Computed values

compound, space group, method, mean Bader basin volume (Ni) [Å³], mean Bader basin volume (Pd) [Å³], mean Bader basin volume (O) [Å³]
Ni₆PdO₈, "Fm-3m, No. 225", r2SCAN+U, 8.6, 9.9, 10.8